PBE gives caesium lead chloride (I4/mcm, No. 140) a unit-cell volume (20 atoms) of 733.9 Å³ and a volume per atom of 36.70 Å³.

PBEsol gives ferroelectric orthorhombic zirconium(IV) oxide a unit cell volume (12 atoms) of 134.8 Å³ and a volume per atom of 11.24 Å³.

r2SCAN gives Ge2SiC (R3m, No. 160) a unit-cell volume (hexagonal axes, Z = 6) of 388.0 Å³ and a volume per atom of 16.17 Å³.

PET-MAD-S 1.6 (machine-learned potential) gives Al6Si5 (R-3c) a volume of the conventional unit cell (hexagonal axes, 66 atoms) of 1269 Å³.

PET-OMat-S (machine-learned potential) gives ZrTiTa2Si4 (Pmm2) a volume of the conventional unit cell of 130.0 Å³ and a number of formula units Z of 1.

PET-OMAD-S (machine-learned potential) gives ordered BeS0.8Se0.2 (I-4m2, No. 119) a unit cell volume (20 atoms) of 293.8 Å³.

r2SCAN gives Bi2TeS2 (R3m, No. 160) a volume of the conventional unit cell (hexagonal axes) of 449.1 Å³, a number of atoms in the cell of 15 and a volume per atom of 29.94 Å³.

HSE06 gives Si3GeC2 (Cmc21, No. 36) a unit cell volume of 314.5 Å³ and a number of formula units Z of 4.

HSE06 gives ZnLa2O4 (Cmce, No. 64) a unit cell volume (Z = 4) of 392.6 Å³ and a volume per atom of 14.02 Å³.

MACE-MPA-0 (machine-learned potential) predicts that VW2Cr3 (P4/mmm) has a unit cell volume of 81.14 Å³, a number of formula units Z of 1 and a volume per atom of 13.52 Å³.

PBEsol predicts that Cu3Co (Pmm2, No. 25) has a cell volume V of 44.45 Å³ and a number of formula units Z of 1.

r2SCAN+D3(BJ) gives ScSbSe3 (R3m, No. 160) a cell volume V (hexagonal axes, Z = 3) of 380.5 Å³.

r2SCAN gives TaAgCs2Te4 (Fddd, No. 70) a cell volume (Z = 8) of 2714 Å³.

r2SCAN+U gives VSnO4 (I41md, No. 109) a volume of the conventional unit cell (Z = 4) of 263.0 Å³.

r2SCAN predicts that Li6BN3 (Cm, No. 8) has a volume of the conventional unit cell (20 atoms) of 161.8 Å³.

r2SCAN+rVV10 gives GeTe2 (P-3m1) a cell volume (3 atoms) of 81.42 Å³ and a volume per atom of 27.14 Å³.

MACE-MPA-0 (machine-learned potential) gives HgSrO2 (R-3m, No. 166) a unit-cell volume (hexagonal axes, Z = 3) of 254.8 Å³.

PET-OMat-S (machine-learned potential) predicts that NiFeNbMg (F-43m, No. 216) has a cell volume of 225.1 Å³ and a number of atoms in the cell of 16.

PBEsol+U predicts that W3ReO12 (Im-3m, No. 229) has a conventional cell volume (Z = 2) of 434.2 Å³.

PET-OMat-S (machine-learned potential) gives NbW2VSi8 (P4/mmm, No. 123) a conventional cell volume of 165.1 Å³ and a number of formula units Z of 1.

PBEsol gives SnTi3O8 (R-3, No. 148) a unit cell volume (hexagonal axes) of 356.3 Å³ and a number of atoms in the cell of 36.

r2SCAN gives Li6Sr2Mg (P-3m1) a volume of the conventional unit cell of 260.0 Å³, a number of formula units Z of 1 and a volume per atom of 28.89 Å³.

LDA gives AlNiTa4 (I422, No. 97) a volume of the conventional unit cell of 188.1 Å³ and a number of formula units Z of 2.

r2SCAN gives Nb10BaSiO19 (P63, No. 173) a cell volume V (Z = 2) of 759.5 Å³ and a volume per atom of 12.25 Å³.

PBE gives Ti2RbCP (P4mm, No. 99) a volume of the conventional unit cell of 118.5 Å³ and a number of atoms in the cell of 5.

PBEsol gives Ni2PdMn (Pmmm, No. 47) a cell volume V (4 atoms) of 47.58 Å³.

LDA gives cesium chlorostannate (Fm-3m, No. 225) a cell volume (36 atoms) of 995.0 Å³.

PBEsol gives L12 Pd3Ti a conventional cell volume (Z = 1) of 57.79 Å³.

HSE06 gives MgPb4Se3Te2 (R-3m, No. 166) a unit-cell volume (hexagonal axes, 30 atoms) of 886.1 Å³.

HSE12s gives InAg2Au3 (P-6m2, No. 187) a conventional cell volume (6 atoms) of 111.8 Å³.

MACE-MPA-0 (machine-learned potential) gives Co3Pt4Cu (P4/mmm) a cell volume of 108.8 Å³ and a number of formula units Z of 1.

r2SCAN+U gives V3MnO4 (R-3m, No. 166) a unit-cell volume (hexagonal axes, 24 atoms) of 246.2 Å³ and a volume per atom of 10.26 Å³.